Calculated properties

Ti2GaC in R3m by rMS-RPBEl -> volume of the unit cell (hexagonal axes) 165.5 Å³, number of formula units Z 3
HfWO5 in Pm by RPBE -> volume of the unit cell 99.74 Å³, number of formula units Z 1
TaNb5B8 in C2 by DFT-r2SCAN -> volume of the unit cell (28 atoms) 292.1 Å³
cubic Laves phase CaPt2 by BLYP -> volume of the unit cell 482.9 Å³, number of atoms in the cell 24
In3Al2GaN6 in P31m by DFT (LDA) -> volume of the unit cell (12 atoms) 152.5 Å³, volume per atom 12.70 Å³
KMn2P2 in Pnma by DFT-r2SCAN -> volume of the unit cell 410.2 Å³, number of formula units Z 4, volume per atom 20.51 Å³
Cd4ZnS4Te in R3m by DFT-r2SCAN -> volume of the unit cell (hexagonal axes) 778.3 Å³, number of formula units Z 3
ε-silver vanadium oxide by DFT-r2SCAN -> volume of the unit cell 407.0 Å³, number of formula units Z 2